DFT results

Compound	Space group	System	Functional	Result
Sr2InZrO6	P21/c	-	DFT (r2SCAN)	hull distance 106 meV/atom; cohesive energy per atom 5.66 eV atom⁻¹; total density of states (TDOS) at E_F 0.66 per eV per atom; unrenormalised electronic heat capacity coefficient 15.5 mJ/(mol K²); mass per unit volume 5.64 g cm⁻³
TaCrCoPt	P2/m	-	PBEsol+DMFT	coefficient of the T-linear term in the electronic heat capacity 16.032 mJ/(mol K²)
Zr₆Zn₅In	Immm	-	DFT (r2SCAN)	hull distance 41 meV/atom; cohesive energy per atom 3.96 eV atom⁻¹; total density of states (TDOS) at E_F 0.51 per eV per atom; unrenormalised electronic heat capacity coefficient 14.5 mJ/(mol K²); mass per unit volume 7.19 g cm⁻³
CaIn₇	Fm3̄m	-	DFT (r2SCAN)	cohesive energy per atom 2.55 eV atom⁻¹; total density of states (TDOS) at E_F 0.50 per eV per atom; unrenormalised electronic heat capacity coefficient 9.44 mJ/(mol K²); mass per unit volume 6.70 g cm⁻³
CaIr3Ga4	P4/mmm	-	DFT (r2SCAN)	hull distance 72 meV/atom; cohesive energy per atom 4.89 eV atom⁻¹; total density of states (TDOS) at E_F 0.44 per eV per atom; unrenormalised electronic heat capacity coefficient 8.24 mJ/(mol K²); mass per unit volume 10.41 g cm⁻³; spin-orbit-corrected formation energy per atom -0.522 eV atom⁻¹
KTi₃F₉	C2	-	r2SCAN+U	hull distance 41 meV/atom; total density of states (TDOS) at E_F 0.24 per eV per atom; unrenormalised electronic heat capacity coefficient 7.3 mJ/(mol K²); mass per unit volume 2.91 g cm⁻³
6H-perovskite Ba₃TiIr₂O₉	-	-	DFT (r2SCAN)	hull distance 0.0 meV/atom; cohesive energy per atom 5.75 eV atom⁻¹; total density of states (TDOS) at E_F 0.26 per eV per atom; unrenormalised electronic heat capacity coefficient 9.2 mJ/(mol K²); mass per unit volume 8.16 g cm⁻³; spin-orbit-corrected formation energy per atom -2.397 eV atom⁻¹
LaZrNi₂Ge₂	P3̄m1	-	DFT (r2SCAN)	hull distance 1 meV/atom; cohesive energy per atom 5.26 eV atom⁻¹; total density of states (TDOS) at E_F 0.52 per eV per atom; unrenormalised electronic heat capacity coefficient 7.32 mJ/(mol K²); mass per unit volume 7.42 g cm⁻³
Y₂FeIn	P4/mmm	-	DFT (r2SCAN)	hull distance 168 meV/atom; cohesive energy per atom 4.04 eV atom⁻¹; total density of states (TDOS) at E_F 0.69 per eV per atom; unrenormalised electronic heat capacity coefficient 6.48 mJ/(mol K²); mass per unit volume 6.03 g cm⁻³
MgTi₃Co₄	R3̄m	-	PBEsol+DMFT	coefficient of the T-linear term in the electronic heat capacity 34.872 mJ/(mol K²)
BaPt₂As	I4̄2d	-	r2SCAN+rVV10	hull distance 78 meV/atom; cohesive energy per atom 5.22 eV atom⁻¹; total density of states (TDOS) at E_F 0.27 per eV per atom; unrenormalised electronic heat capacity coefficient 2.56 mJ/(mol K²); mass per unit volume 9.21 g cm⁻³; spin-orbit-corrected formation energy per atom -0.797 eV atom⁻¹
Mg₃IrAl₃Ge₂	P6̄2m	-	DFT (r2SCAN)	hull distance 70 meV/atom; cohesive energy per atom 3.86 eV atom⁻¹; total density of states (TDOS) at E_F 0.43 per eV per atom; unrenormalised electronic heat capacity coefficient 9.09 mJ/(mol K²); mass per unit volume 5.21 g cm⁻³; spin-orbit-corrected formation energy per atom -0.430 eV atom⁻¹
PdBiSb	P2₁3	-	DFT (r2SCAN)	hull distance 25 meV/atom; cohesive energy per atom 3.24 eV atom⁻¹; total density of states (TDOS) at E_F 0.35 per eV per atom; unrenormalised electronic heat capacity coefficient 2.46 mJ/(mol K²); mass per unit volume 9.86 g cm⁻³; spin-orbit-corrected formation energy per atom -0.236 eV atom⁻¹
MgAg4In2	P63/mmc	-	DFT (r2SCAN)	hull distance 60 meV/atom; cohesive energy per atom 2.62 eV atom⁻¹; total density of states (TDOS) at E_F 0.18 per eV per atom; unrenormalised electronic heat capacity coefficient 3.01 mJ/(mol K²); mass per unit volume 8.31 g cm⁻³
ScNiIrZn	Pmmm	-	DFT (r2SCAN)	hull distance 101 meV/atom; cohesive energy per atom 4.91 eV atom⁻¹; total density of states (TDOS) at E_F 0.19 per eV per atom; unrenormalised electronic heat capacity coefficient 1.76 mJ/(mol K²); mass per unit volume 10.59 g cm⁻³; spin-orbit-corrected formation energy per atom -0.574 eV atom⁻¹
L12 VRh₃	-	ε_[111] = -1.5%, uniaxial	PBEsol+DMFT	coefficient of the T-linear term in the electronic heat capacity 6.388 mJ/(mol K²)
MoGeO₂	R3̄m	-	PBEsol+DMFT	coefficient of the T-linear term in the electronic heat capacity 3.308 mJ/(mol K²)
Ag6Ga2Sn	C2/c	-	DFT (r2SCAN)	hull distance 64 meV/atom; cohesive energy per atom 2.85 eV atom⁻¹; total density of states (TDOS) at E_F 0.26 per eV per atom; unrenormalised electronic heat capacity coefficient 5.49 mJ/(mol K²); mass per unit volume 9.10 g cm⁻³; spin-orbit-corrected formation energy per atom 0.052 eV atom⁻¹
Ge₂SiO₆	Ibam	-	r2SCAN, quasi-harmonic to first order, at constant pressure, with the electrons' part, if any	constant-pressure heat capacity C_p at room temperature computed with the r2SCAN functional 148.5 J/(mol K)
ScGa(BO₃)₂	R3̄	-	DFT (r2SCAN)	lattice vibrational entropy at 50 K 3 J/(mol K); lattice vibrational entropy at 100 K 21 J/(mol K); lattice vibrational entropy at 200 K 75 J/(mol K); lattice vibrational entropy at 298 K 128 J/(mol K); lattice vibrational entropy at 600 K 257 J/(mol K); lattice vibrational entropy at 1000 K 371 J/(mol K)
Zr₂WPd	P4/mmm	-	DFT (r2SCAN)	hull distance 100 meV/atom; cohesive energy per atom 6.17 eV atom⁻¹; total density of states (TDOS) at E_F 0.62 per eV per atom; unrenormalised electronic heat capacity coefficient 5.84 mJ/(mol K²); mass per unit volume 10.53 g cm⁻³; spin-orbit-corrected formation energy per atom -0.291 eV atom⁻¹
MgNi₄Cu	F4̄3m	-	DFT (r2SCAN)	hull distance 87 meV/atom; cohesive energy per atom 4.03 eV atom⁻¹; total density of states (TDOS) at E_F 0.65 per eV per atom; unrenormalised electronic heat capacity coefficient 9.12 mJ/(mol K²); mass per unit volume 7.43 g cm⁻³
PbPdNpSe₃	P2₁/m	-	r2SCAN+rVV10	hull distance 68 meV/atom; cohesive energy per atom 4.45 eV atom⁻¹; total density of states (TDOS) at E_F 0.10 per eV per atom; unrenormalised electronic heat capacity coefficient 1.32 mJ/(mol K²); mass per unit volume 8.50 g cm⁻³; spin-orbit-corrected formation energy per atom -0.964 eV atom⁻¹
BeSiP2	I-42d	-	DFT (r2SCAN)	direction-averaged CLTE at room temperature 3.959 ×10⁻⁶ K⁻¹; macroscopic Grüneisen parameter at room temperature 0.639; heat capacity C_p at room temperature 74.72 J/(mol K); absolute entropy at 298.15 K 64.72 J/(mol K)
CaZr₅N₆	C2/m	-	DFT (r2SCAN)	hull distance 14 meV/atom; cohesive energy per atom 6.82 eV atom⁻¹; total density of states (TDOS) at E_F 0.26 per eV per atom; unrenormalised electronic heat capacity coefficient 7.4 mJ/(mol K²); mass per unit volume 6.52 g cm⁻³
Y2MnGe3	Pmm2	-	DFT (r2SCAN)	hull distance 133 meV/atom; cohesive energy per atom 4.47 eV atom⁻¹; total density of states (TDOS) at E_F 0.47 per eV per atom; unrenormalised electronic heat capacity coefficient 6.72 mJ/(mol K²); mass per unit volume 5.97 g cm⁻³
ScCuBi₂	P4/nmm	-	DFT (r2SCAN)	hull distance 162 meV/atom; cohesive energy per atom 3.39 eV atom⁻¹; total density of states (TDOS) at E_F 0.32 per eV per atom; unrenormalised electronic heat capacity coefficient 3.04 mJ/(mol K²); mass per unit volume 9.53 g cm⁻³; spin-orbit-corrected formation energy per atom -0.227 eV atom⁻¹
InPt5Pd2	I4/mmm	-	PBEsol+DMFT	coefficient of the T-linear term in the electronic heat capacity 19.496 mJ/(mol K²)
CdIn₄I₆	P4/mnc	-	r2SCAN+rVV10	lattice vibrational entropy at 50 K 187 J/(mol K); lattice vibrational entropy at 100 K 351 J/(mol K); lattice vibrational entropy at 200 K 534 J/(mol K); lattice vibrational entropy at 298 K 642 J/(mol K); lattice vibrational entropy at 600 K 833 J/(mol K); lattice vibrational entropy at 1000 K 974 J/(mol K)
BaCd2F7	I4/mmm	-	DFT (r2SCAN)	hull distance 51 meV/atom; cohesive energy per atom 3.74 eV atom⁻¹; total density of states (TDOS) at E_F 0.85 per eV per atom; unrenormalised electronic heat capacity coefficient 20.0 mJ/(mol K²); mass per unit volume 6.01 g cm⁻³
HgZnSeS	R3m	-	r2SCAN, quasi-harmonic to first order, at constant pressure, with the electrons' part, if any	constant-pressure heat capacity C_p at room temperature computed with the r2SCAN functional 94.8 J/(mol K)
La₄Bi₃Sb	P2/c	-	r2SCAN+rVV10	hull distance 1 meV/atom; cohesive energy per atom 4.78 eV atom⁻¹; total density of states (TDOS) at E_F 0.07 per eV per atom; unrenormalised electronic heat capacity coefficient 1.36 mJ/(mol K²); mass per unit volume 7.53 g cm⁻³; spin-orbit-corrected formation energy per atom -1.355 eV atom⁻¹